Simulation summary

compound & space group & method & remark & result \\
\hline
Rb$_{4}$Fe$_{2}$O$_{5}$ & C2/c & r²SCAN+U & - & elastic tensor component C$_{46}$ 4.3 GPa \\
LaMoN3 & R3c & r2SCAN meta-GGA & - & elastic tensor component C$_{11}$ 292 GPa; elastic tensor component C$_{12}$ 144 GPa; elastic tensor component C$_{13}$ 76.4 GPa; elastic tensor component C$_{33}$ 219 GPa; elastic tensor component C$_{44}$ 38.9 GPa; elastic tensor component C$_{14}$ 35.5 GPa \\
C10H8N2O7P2Sn3 & P-1 & r²SCAN+rVV10 & - & elastic tensor component C$_{44}$ 10.6 GPa; elastic tensor component C$_{55}$ 9.8 GPa; elastic tensor component C$_{66}$ 11.7 GPa; elastic tensor component C$_{14}$ 0.6 GPa; elastic tensor component C$_{15}$ 0.1 GPa; elastic tensor component C$_{16}$ 0.0 GPa \\
La$_{3}$Rh$_{4}$Sn$_{13}$ & Pm$\bar{3}$n & r2SCAN meta-GGA & - & elastic tensor component C$_{11}$ 166 GPa; elastic tensor component C$_{12}$ 52.2 GPa; elastic tensor component C$_{44}$ 47.3 GPa \\
NiGeTaO$_{6}$ & P4$_{2}$nm & r²SCAN+U & - & elastic tensor component C$_{11}$ 260 GPa; elastic tensor component C$_{12}$ 165 GPa; elastic tensor component C$_{13}$ 163 GPa; elastic tensor component C$_{33}$ 407 GPa; elastic tensor component C$_{44}$ 109 GPa; elastic tensor component C$_{66}$ 171 GPa \\
LaSc$_{2}$Ga$_{2}$ & I4/mmm & r2SCAN meta-GGA & - & elastic tensor component C$_{11}$ 90.0 GPa; elastic tensor component C$_{12}$ 55.0 GPa; elastic tensor component C$_{13}$ 46.5 GPa; elastic tensor component C$_{33}$ 121 GPa; elastic tensor component C$_{44}$ 45.5 GPa; elastic tensor component C$_{66}$ 59.1 GPa \\
PdSiS$_{3}$ & C2/m & r²SCAN+rVV10 & - & elastic tensor component C$_{11}$ 34.7 GPa; elastic tensor component C$_{12}$ 9.1 GPa; elastic tensor component C$_{13}$ 12.5 GPa; elastic tensor component C$_{22}$ 157 GPa; elastic tensor component C$_{23}$ 18.5 GPa; elastic tensor component C$_{33}$ 32.3 GPa \\
K2Co(SeO3)2 & C2/m & r²SCAN+U & - & elastic tensor component C$_{44}$ 15.7 GPa; elastic tensor component C$_{55}$ 15.8 GPa; elastic tensor component C$_{66}$ 43.8 GPa; elastic tensor component C$_{15}$ -1.4 GPa; elastic tensor component C$_{25}$ 0.2 GPa; elastic tensor component C$_{35}$ -0.1 GPa \\
K$_{3}$NO$_{4}$ & Pnma & r2SCAN meta-GGA & - & elastic tensor component C$_{44}$ 24.5 GPa; elastic tensor component C$_{55}$ 23.6 GPa; elastic tensor component C$_{66}$ 26.6 GPa \\
PdSnAs & P21/c & r2SCAN meta-GGA & - & elastic tensor component C$_{46}$ -0.6 GPa \\
Sc$_{12}$Ir$_{3}$Br$_{16}$ & P$\bar{1}$ & r²SCAN+rVV10 & - & elastic tensor component C$_{24}$ -1.3 GPa; elastic tensor component C$_{25}$ 0.1 GPa; elastic tensor component C$_{26}$ -0.7 GPa; elastic tensor component C$_{34}$ 0.9 GPa; elastic tensor component C$_{35}$ 0.9 GPa; elastic tensor component C$_{36}$ 0.3 GPa \\
Ba$_{2}$Sr$_{8}$Mg & C2/m & r2SCAN meta-GGA & - & elastic tensor component C$_{44}$ 7.0 GPa; elastic tensor component C$_{55}$ 4.5 GPa; elastic tensor component C$_{66}$ 7.4 GPa; elastic tensor component C$_{15}$ -1.6 GPa; elastic tensor component C$_{25}$ 3.5 GPa; elastic tensor component C$_{35}$ -0.3 GPa \\
Zr$_{2}$AlSi & P2$_{1}$/m & r2SCAN meta-GGA & - & elastic tensor component C$_{11}$ 268 GPa; elastic tensor component C$_{12}$ 62.4 GPa; elastic tensor component C$_{13}$ 74.6 GPa; elastic tensor component C$_{22}$ 234 GPa; elastic tensor component C$_{23}$ 98.3 GPa; elastic tensor component C$_{33}$ 190 GPa \\
TaRuAs & F$\bar{4}$3m & r2SCAN meta-GGA & - & elastic tensor component C$_{11}$ 284 GPa; elastic tensor component C$_{12}$ 169 GPa; elastic tensor component C$_{44}$ 85.7 GPa \\
Sr$_{3}$W$_{2}$O$_{9}$ & R$\bar{3}$c & r2SCAN meta-GGA & elastically unstable & elastic tensor component C$_{11}$ 172 GPa; elastic tensor component C$_{12}$ 64.8 GPa; elastic tensor component C$_{13}$ 31.9 GPa; elastic tensor component C$_{33}$ 153 GPa; elastic tensor component C$_{44}$ -21.4 GPa; elastic tensor component C$_{14}$ -6.0 GPa \\
Sc$_{12}$C$_{5}$N & C2/m & r2SCAN meta-GGA & - & elastic tensor component C$_{11}$ 216 GPa; elastic tensor component C$_{12}$ 60.0 GPa; elastic tensor component C$_{13}$ 21.3 GPa; elastic tensor component C$_{22}$ 216 GPa; elastic tensor component C$_{23}$ 21.4 GPa; elastic tensor component C$_{33}$ 162 GPa \\